formula; space group; method; result; expt.
HgMg2Se3; Cc, monoclinic; r²SCAN+rVV10; "isochoric heat capacity (50 K) 55.2 J/(mol K); isochoric heat capacity (100 K) 96.0 J/(mol K); isochoric heat capacity (200 K) 130.2 J/(mol K); isochoric heat capacity (298 K) 139.8 J/(mol K); isochoric heat capacity (600 K) 147.0 J/(mol K); isochoric heat capacity (1000 K) 148.8 J/(mol K)"; -
Ba6Te3SeS2; C2/m, monoclinic; r²SCAN+rVV10; "isochoric heat capacity (50 K) 163 J/(mol K); isochoric heat capacity (100 K) 250 J/(mol K); isochoric heat capacity (200 K) 286 J/(mol K); isochoric heat capacity (298 K) 293 J/(mol K); isochoric heat capacity (600 K) 298 J/(mol K); isochoric heat capacity (1000 K) 299 J/(mol K)"; -
MgV4O10; Amm2; r²SCAN+U; "isochoric heat capacity (50 K) 40 J/(mol K); isochoric heat capacity (100 K) 105 J/(mol K); isochoric heat capacity (200 K) 208 J/(mol K); isochoric heat capacity (298 K) 267 J/(mol K); isochoric heat capacity (600 K) 336 J/(mol K); isochoric heat capacity (1000 K) 358 J/(mol K)"; -
FeTaO4; P2/c; r²SCAN+U; "isochoric heat capacity (50 K) 13.2 J/(mol K); isochoric heat capacity (100 K) 40.8 J/(mol K); isochoric heat capacity (200 K) 87.0 J/(mol K); isochoric heat capacity (298 K) 112.2 J/(mol K); isochoric heat capacity (600 K) 138.0 J/(mol K); isochoric heat capacity (1000 K) 145.2 J/(mol K)"; -
Mn6Si2B; P-62m, hexagonal; r²SCAN; "isochoric heat capacity (50 K) 21.6 J/(mol K); isochoric heat capacity (100 K) 87.3 J/(mol K); isochoric heat capacity (200 K) 164.7 J/(mol K); isochoric heat capacity (298 K) 193.5 J/(mol K); isochoric heat capacity (600 K) 216.0 J/(mol K); isochoric heat capacity (1000 K) 221.4 J/(mol K)"; -
LaMg2Ni; Cmcm; r²SCAN; "isochoric heat capacity (50 K) 34.4 J/(mol K); isochoric heat capacity (100 K) 66.4 J/(mol K); isochoric heat capacity (200 K) 88.4 J/(mol K); isochoric heat capacity (298 K) 94.4 J/(mol K); isochoric heat capacity (600 K) 98.4 J/(mol K); isochoric heat capacity (1000 K) 99.2 J/(mol K)"; -
Cr3GaZn2Te8; R-3m, rhombohedral; r²SCAN+rVV10; "isochoric heat capacity (50 K) 134 J/(mol K); isochoric heat capacity (100 K) 251 J/(mol K); isochoric heat capacity (200 K) 318 J/(mol K); isochoric heat capacity (298 K) 335 J/(mol K); isochoric heat capacity (600 K) 346 J/(mol K); isochoric heat capacity (1000 K) 347 J/(mol K)"; -
chalcopyrite BeGeP2; -; r²SCAN; "isochoric heat capacity (50 K) 10.0 J/(mol K); isochoric heat capacity (100 K) 30.4 J/(mol K); isochoric heat capacity (200 K) 62.4 J/(mol K); isochoric heat capacity (298 K) 78.4 J/(mol K); isochoric heat capacity (600 K) 93.6 J/(mol K); isochoric heat capacity (1000 K) 97.2 J/(mol K)"; -
LiHSeO3; P2_12_12_1, orthorhombic; r²SCAN; "isochoric heat capacity (50 K) 22.8 J/(mol K); isochoric heat capacity (100 K) 43.8 J/(mol K); isochoric heat capacity (200 K) 76.2 J/(mol K); isochoric heat capacity (298 K) 96.6 J/(mol K); isochoric heat capacity (600 K) 124.2 J/(mol K); isochoric heat capacity (1000 K) 136.2 J/(mol K)"; -
Bi2Au3K2Fr; R-3m, rhombohedral; r²SCAN+rVV10; "isochoric heat capacity (50 K) 137.6 J/(mol K); isochoric heat capacity (100 K) 178.4 J/(mol K); isochoric heat capacity (200 K) 193.6 J/(mol K); isochoric heat capacity (298 K) 196.8 J/(mol K); isochoric heat capacity (600 K) 199.2 J/(mol K); isochoric heat capacity (1000 K) 199.2 J/(mol K)"; -
Li2NbO3; C2/m; r²SCAN; "isochoric heat capacity (50 K) 9.6 J/(mol K); isochoric heat capacity (100 K) 38.4 J/(mol K); isochoric heat capacity (200 K) 88.8 J/(mol K); isochoric heat capacity (298 K) 114.6 J/(mol K); isochoric heat capacity (600 K) 139.2 J/(mol K); isochoric heat capacity (1000 K) 145.8 J/(mol K)"; -
Ba2Te3; P-1, triclinic; r²SCAN+rVV10; "isochoric heat capacity (50 K) 81.0 J/(mol K); isochoric heat capacity (100 K) 110.5 J/(mol K); isochoric heat capacity (200 K) 121.0 J/(mol K); isochoric heat capacity (298 K) 123.0 J/(mol K); isochoric heat capacity (600 K) 124.5 J/(mol K); isochoric heat capacity (1000 K) 124.5 J/(mol K)"; -
wurtzite BeO; P6_3mc, hexagonal; r²SCAN; "isochoric heat capacity (50 K) 0.2 J/(mol K); isochoric heat capacity (100 K) 2.6 J/(mol K); isochoric heat capacity (200 K) 13.8 J/(mol K); isochoric heat capacity (298 K) 25.0 J/(mol K); isochoric heat capacity (600 K) 41.0 J/(mol K); isochoric heat capacity (1000 K) 46.4 J/(mol K)"; heat capacity = 25.8 J/(mol K) (300 K, 99.5% BeO)
HgAs2O6; P-31m, trigonal; r²SCAN; "isochoric heat capacity (50 K) 27.9 J/(mol K); isochoric heat capacity (100 K) 60.3 J/(mol K); isochoric heat capacity (200 K) 118.8 J/(mol K); isochoric heat capacity (298 K) 158.4 J/(mol K); isochoric heat capacity (600 K) 203.4 J/(mol K); isochoric heat capacity (1000 K) 216.0 J/(mol K)"; -
BiRb3O3; P2_13, cubic; r²SCAN; "isochoric heat capacity (50 K) 73.5 J/(mol K); isochoric heat capacity (100 K) 114.8 J/(mol K); isochoric heat capacity (200 K) 145.6 J/(mol K); isochoric heat capacity (298 K) 158.2 J/(mol K); isochoric heat capacity (600 K) 169.4 J/(mol K); isochoric heat capacity (1000 K) 172.9 J/(mol K)"; -
TiAs2O7; P2_1/c, monoclinic; r²SCAN; "isochoric heat capacity (50 K) 26 J/(mol K); isochoric heat capacity (100 K) 72 J/(mol K); isochoric heat capacity (200 K) 138 J/(mol K); isochoric heat capacity (298 K) 176 J/(mol K); isochoric heat capacity (600 K) 223 J/(mol K); isochoric heat capacity (1000 K) 239 J/(mol K)"; -
BeKP3O9; P2_12_12_1, orthorhombic; r²SCAN; "isochoric heat capacity (50 K) 42 J/(mol K); isochoric heat capacity (100 K) 91 J/(mol K); isochoric heat capacity (200 K) 164 J/(mol K); isochoric heat capacity (298 K) 214 J/(mol K); isochoric heat capacity (600 K) 293 J/(mol K); isochoric heat capacity (1000 K) 325 J/(mol K)"; -
ordered NiGe0.5Si0.5; Pmc2_1, orthorhombic; r²SCAN; "isochoric heat capacity (50 K) 7.6 J/(mol K); isochoric heat capacity (100 K) 24.2 J/(mol K); isochoric heat capacity (200 K) 40.0 J/(mol K); isochoric heat capacity (298 K) 45.0 J/(mol K); isochoric heat capacity (600 K) 48.6 J/(mol K); isochoric heat capacity (1000 K) 49.4 J/(mol K)"; -
CdPtCl6; P-31c; r²SCAN+rVV10; "isochoric heat capacity (50 K) 60.0 J/(mol K); isochoric heat capacity (100 K) 116.8 J/(mol K); isochoric heat capacity (200 K) 168.0 J/(mol K); isochoric heat capacity (298 K) 184.0 J/(mol K); isochoric heat capacity (600 K) 195.2 J/(mol K); isochoric heat capacity (1000 K) 198.4 J/(mol K)"; -
CaBa2B6O12; R-3c, rhombohedral; r²SCAN; "isochoric heat capacity (50 K) 69 J/(mol K); isochoric heat capacity (100 K) 153 J/(mol K); isochoric heat capacity (200 K) 248 J/(mol K); isochoric heat capacity (298 K) 315 J/(mol K); isochoric heat capacity (600 K) 428 J/(mol K); isochoric heat capacity (1000 K) 481 J/(mol K)"; -
Fe3Ge2; R-3m, rhombohedral; r²SCAN; "isochoric heat capacity (50 K) 23.0 J/(mol K); isochoric heat capacity (100 K) 67.5 J/(mol K); isochoric heat capacity (200 K) 104.5 J/(mol K); isochoric heat capacity (298 K) 115.0 J/(mol K); isochoric heat capacity (600 K) 122.0 J/(mol K); isochoric heat capacity (1000 K) 124.0 J/(mol K)"; -
Ba3InB3O9; R-3, rhombohedral; r²SCAN; "isochoric heat capacity (50 K) 61 J/(mol K); isochoric heat capacity (100 K) 142 J/(mol K); isochoric heat capacity (200 K) 229 J/(mol K); isochoric heat capacity (298 K) 277 J/(mol K); isochoric heat capacity (600 K) 347 J/(mol K); isochoric heat capacity (1000 K) 378 J/(mol K)"; -
hexagonal Mn3Ge; P63/mmc; r²SCAN; "isochoric heat capacity (50 K) 22.0 J/(mol K); isochoric heat capacity (100 K) 60.8 J/(mol K); isochoric heat capacity (200 K) 86.8 J/(mol K); isochoric heat capacity (298 K) 93.6 J/(mol K); isochoric heat capacity (600 K) 98.4 J/(mol K)"; -
La3Cu3Bi4; I-43d; r²SCAN+rVV10; "isochoric heat capacity (50 K) 127 J/(mol K); isochoric heat capacity (100 K) 205 J/(mol K); isochoric heat capacity (200 K) 237 J/(mol K); isochoric heat capacity (298 K) 244 J/(mol K); isochoric heat capacity (600 K) 248 J/(mol K); isochoric heat capacity (1000 K) 249 J/(mol K)"; -